Simulation summary

crystal & space group & case & theory & remark & defect formation energy with EF halfway between the VBM and CBM [eV] \\
\hline
B2 Ca3 N4 & Pnnm & Ca_i center, in the growth that favours it most & r2SCAN with HSE06 band edges & further charges may be stable & -2.62 \\
Mg1 O3 Se1 & Pnma & Eu_Mg center, in the growth that favours it most & r2SCAN with HSE06 band edges & further charges may be stable & 1.50 \\
Ga2Te5 & Cc & Te vacancy, site 4a at 0.0 0.24 0.73, in the growth that favours it most & r2SCAN+rVV10 with HSE06 band edges & further charges may be stable & 1.14 \\
ScInTe3 & Cmc21 & Te vacancy, site 4a at 0 0.06 0.75, in the growth that favours it most & r2SCAN+rVV10 with HSE06 band edges & further charges may be stable & 1.52 \\
PtSiSb & Pbca & O on Sb's site, in the growth that favours it most & r2SCAN with HSE06 band edges & - & 4.09 \\
Be1 N4 Si2 Zn1 & I-4 & Al_Si center, site 2d at 0 0.5 0.75, in the growth that favours it most & r2SCAN with HSE06 band edges & further charges may be stable & 0.99 \\
InN & F-43m & interstitial H, in the growth that favours it most & r2SCAN with HSE06 band edges & - & 0.12 \\
AgAl$_3$As$_2$Te$_2$ & P$\bar{4}$m2, no. 115 & terbium dopant on a silver site, under the most favorable growth conditions for the defect & r2SCAN+rVV10 with HSE06 band edges & further charges may be stable & 2.44 \\
alpha-NaFeO2-type SrHfN2 & R-3m & interstitial N, in the growth that favours it most & r2SCAN with HSE06 band edges & further charges may be stable & 3.48 \\
Cd3 S4 Zn1 & P-43m & Va_S center, in the growth that favours it most & r2SCAN with HSE06 band edges & - & 1.11 \\
AgBiS2 & R-3m & Dy on Bi's site, in the growth that favours it most & r2SCAN with HSE06 band edges & - & 0.22 \\
Ag2 Se4 Si1 Zn1 & I-4 & Al_Si center, in the growth that favours it most & r2SCAN with HSE06 band edges & - & 0.10 \\
Be5 Se2 Te3 & I-4m2 & F_Te center, site 4f at 0 0.5 0.64, in the growth that favours it most & r2SCAN with HSE06 band edges & - & 2.38 \\
2H-BaNiO3 & - & O_i center, in the growth that favours it most & r2SCAN with HSE06 band edges & further charges may be stable & 2.49 \\
Cd1 Se1 Te4 Zn4 & Imm2 & H_i center, in the growth that favours it most & r2SCAN+rVV10 with HSE06 band edges & - & 2.20 \\
Ga3 Ru1 & P42/mnm & Ge_Ga center, site 8j at 0.35 0.35 0.27, in the growth that favours it most & r2SCAN with HSE06 band edges & further charges may be stable & 0.10 \\
Ba1 Ga2 Ge2 O8 & P21/c & Va_O center, site 4e at 0.01 0.08 0.3, in the growth that favours it most & r2SCAN with HSE06 band edges & further charges may be stable & 0.77 \\
tetragonal SrTiO3 & I4/mcm & Va_Ti center, in the growth that favours it most & r2SCAN with HSE06 band edges & further charges may be stable; By its imaginary polar vibration the perfect crystal would distort at 0 K, and these numbers are for the undistorted form & 2.87 \\
Ba4 Mg1 N6 Si2 & Fddd & O_N center, site 32h at 0.09 0.37 0.44, in the growth that favours it most & r2SCAN with HSE06 band edges & further charges may be stable & 0.07 \\
Ca1 Cd1 Se4 Sn2 & P2/m & F_Se center, site 2n at 0.25 0.5 0.24, in the growth that favours it most & r2SCAN+rVV10 with HSE06 band edges & - & 0.71 \\
La2Ti2O7 & P21 & La vacancy, site 2a at 0.23 0.59 0.4, in the growth that favours it most & r2SCAN with HSE06 band edges & further charges may be stable & 1.71 \\
SrCu2O4 & I41/a & interstitial H, in equilibrium with the phases into which the crystal would decompose & r2SCAN with HSE06 band edges & - & 0.36 \\
CaSeO4 & I41/a & Na on Ca's site, in equilibrium with the phases into which the crystal would decompose & r2SCAN with HSE06 band edges & - & 0.38 \\
Al4 Mg2 O18 Si5 & Cccm & Va_O center, site 16m at 0.08 0.06 0.15, in the growth that favours it most & r2SCAN with HSE06 band edges & - & 1.76 \\
C1 F2 Sc2 & P-3m1 & N_C center, in the growth that favours it most & r2SCAN+rVV10 with HSE06 band edges & further charges may be stable & -0.84 \\
Y2Si2O7 & P21/m & Cl on O's site, site 4f at 0.33 0.08 0.59, in the growth that favours it most & r2SCAN with HSE06 band edges & further charges may be stable & 1.71 \\
ZnBeSe2 & I-42d & Be on Zn's site, in the growth that favours it most & r2SCAN with HSE06 band edges & - & 0.09 \\
Zn2SnO4 & P4122 & Li on Zn's site, site 4a at 0 0.22 0, in the growth that favours it most & r2SCAN with HSE06 band edges & - & 0.98 \\
Hg1 Se2 Zn1 & Pna21 & Cr_Zn center, in the growth that favours it most & r2SCAN+rVV10 with HSE06 band edges & - & 0.98 \\
HgCdS2 & Pmn21 & S on Cd's site, in the growth that favours it most & r2SCAN+rVV10 with HSE06 band edges & further charges may be stable & 1.70 \\
olivine-type Mg2GeS4 & - & Ge_S center, site 8d at 0.17 0.52 0.25, in the growth that favours it most & r2SCAN with HSE06 band edges & - & 2.96 \\
Ga3 In1 N4 & P3m1 & Ga_In center, in equilibrium with the phases into which the crystal would decompose & r2SCAN with HSE06 band edges & Its formation energy is below zero at every Fermi level, so either the crystal takes up this defect in bulk, or a competing phase that would limit it isn't listed & -0.57 \\